Calculated properties

We ran PET-MAD-S 1.6 (machine-learned potential) on hexagonal KBrF2 [P63/mmc] and found that its cell volume V is 193.2 Å³, its number of atoms in the cell is 8 and its volume per atom is 24.15 Å³.
We ran r2SCAN on hexagonal dimolybdenum nitride (Mo2N) [P63/mmc] and found that its volume of the unit cell (6 atoms) is 72.12 Å³.
When delta-vanadium mononitride is calculated with PBEsol, the unit cell volume is 67.60 Å³ and the number of atoms in the cell is 8.
When MgCdSi2Sb4 [I-4] is calculated with PET-MAD-S 1.6 (machine-learned potential), the conventional cell volume is 482.3 Å³ and the number of formula units Z is 2.
When rhombohedral PbZnTe2 [R3m] is calculated with PBEsol, the volume of the conventional unit cell (hexagonal axes) is 426.1 Å³ and the number of formula units Z is 3.
When orthorhombic PdIr3GeSi [Pmma] is calculated with MACE-MPA-0 (machine-learned potential), the unit cell volume (12 atoms) is 174.1 Å³.
When tetragonal CuAlSnSe4 [I-4] is calculated with r2SCAN+rVV10, the unit cell volume is 344.0 Å³ and the number of atoms in the cell is 14.
When trigonal CV2 [P-3m1] is calculated with vdW-DF-cx, the volume of the unit cell (Z = 1) is 32.05 Å³ and the volume per atom is 10.68 Å³.
When Tb3YS6 [R-3] is calculated with r2SCAN+rVV10, the unit cell volume (hexagonal axes, Z = 6) is 1540 Å³.
We ran r2SCAN+rVV10 on orthorhombic ScTe2 [Immm] and found that its cell volume (12 atoms) is 324.0 Å³.
When hexagonal HfCuGe [P-6m2] is calculated with SevenNet-l3i5 (machine-learned potential), the unit cell volume (3 atoms) is 48.98 Å³ and the volume per atom is 16.33 Å³.
When YCuTe2 [P3m1] is calculated with r2SCAN, the unit cell volume is 112.8 Å³ and the number of atoms in the cell is 4.
When tetragonal BaNiGe3 [I4mm] is calculated with r2SCAN, the unit cell volume is 202.7 Å³, the number of formula units Z is 2 and the volume per atom is 20.27 Å³.
When monoclinic BeGa2O4 [P21/m] is calculated with MACE-MPA-0 (machine-learned potential), the cell volume V is 162.7 Å³, the number of formula units Z is 2 and the volume per atom is 11.62 Å³.
We ran HSE06 on triclinic Ca2CrP3 [P-1] and found that its unit-cell volume is 243.8 Å³ and its number of atoms in the cell is 12.
When monoclinic Ga2Se5 [C2/m] is calculated with r2SCAN+D4, the unit-cell volume (14 atoms) is 351.7 Å³ and the volume per atom is 25.12 Å³.
When orthorhombic Ti2CdPb [Imma] is calculated with PET-OMAD-S (machine-learned potential), the unit cell volume is 605.4 Å³ and the number of formula units Z is 8.
We ran LDA on ScZnAlO4 [R3m] and found that its conventional cell volume (hexagonal axes) is 219.0 Å³, its number of formula units Z is 3 and its volume per atom is 10.43 Å³.
We ran HSE06 on orthorhombic CaPtPb2O6 [Cmmm] and found that its unit cell volume (20 atoms) is 276.2 Å³.
When orthorhombic Tl2LiAgI2Cl2 [Pmm2] is calculated with MACE-MPA-0 (machine-learned potential), the cell volume V is 267.0 Å³ and the number of atoms in the cell is 8.
When Zr2TiN [Immm] is calculated with PET-OMAD-S (machine-learned potential), the unit cell volume (8 atoms) is 131.7 Å³.
When 2H-YCuO2 [P63/mmc] is calculated with PBEsol+U, the volume of the conventional unit cell (8 atoms) is 121.8 Å³ and the volume per atom is 15.23 Å³.
We ran r2SCAN on orthorhombic LaIrB [Cmce] and found that its unit cell volume (Z = 8) is 458.2 Å³.
When orthorhombic InAl2P3 [Cmc21] is calculated with PBE, the unit cell volume is 539.8 Å³ and the number of formula units Z is 4.
When trigonal Li4Pd2HF [P-3m1] is calculated with r2SCAN, the cell volume V (8 atoms) is 87.04 Å³.
When ferroelectric LiTaO3 [R3c] is calculated with r2SCAN, the unit-cell volume (hexagonal axes) is 315.4 Å³ and the number of formula units Z is 6.
We ran PBEsol on CaSe [Fm-3m] and found that its unit cell volume (Z = 4) is 203.2 Å³.
When RhAs [P4/nmm] is calculated with r2SCAN, the cell volume (Z = 2) is 61.16 Å³ and the volume per atom is 15.29 Å³.
We ran r2SCAN on orthorhombic Ni6RuPt5 [Immm] and found that its cell volume V (24 atoms) is 312.7 Å³.
When hexagonal Li3SrC16(BO3) [P-6m2] is calculated with r2SCAN, the unit cell volume (Z = 1) is 219.6 Å³.
When tetragonal RuIrO4 [I41md] is calculated with LDA, the conventional cell volume (24 atoms) is 246.0 Å³.
We ran r2SCAN on trigonal In5GaN5Sb [P3m1] and found that its conventional cell volume is 211.2 Å³ and its number of formula units Z is 1.